{"compound": "triclinic In₂Ga₇AlAs₁₀", "space_group": "No. 1", "method": "r2SCAN+rVV10", "total magnetic moment per formula unit [μB]": 0.00}
{"compound": "orthorhombic TbCoO₃", "method": "r2SCANh", "remark": "4f moments left out", "total magnetic moment per formula unit [μB]": 0.00}
{"compound": "NiTiTe4", "space_group": "P3m1", "method": "r2SCAN+rVV10", "total magnetic moment per formula unit [μB]": 0.00}
{"compound": "orthorhombic ThPI", "space_group": "No. 59", "method": "r2SCAN+D4", "total magnetic moment per formula unit [μB]": 0.00}
{"compound": "tetragonal YHgTlPb", "space_group": "No. 123", "method": "r²SCAN", "total magnetic moment per formula unit [μB]": 0.00}
{"compound": "trigonal MnFeTe₂", "space_group": "No. 164", "method": "GGA-PBEsol", "remark": "another spin order may be lower", "total magnetic moment per formula unit [μB]": 4.77}
{"compound": "cubic YbAuSb", "space_group": "No. 216", "method": "r²SCAN", "total magnetic moment per formula unit [μB]": 0.00}
{"compound": "orthorhombic Bi₂Mg₅NiO₉", "space_group": "No. 39", "method": "r2SCAN+U", "total magnetic moment per formula unit [μB]": 0.00}
{"compound": "hexagonal SrZn₂MoN₄", "space_group": "No. 179", "method": "r²SCAN", "total magnetic moment per formula unit [μB]": 0.00}
{"compound": "Na3VOS3", "space_group": "R3m", "method": "HSE06+D3", "total magnetic moment per formula unit [μB]": 0.00}
{"compound": "orthorhombic CsPt₃Pb", "space_group": "No. 63", "method": "r²SCAN", "total magnetic moment per formula unit [μB]": 0.00}
{"compound": "monoclinic CuPS₃", "space_group": "No. 12", "method": "HSEsol", "total magnetic moment per formula unit [μB]": 0.00}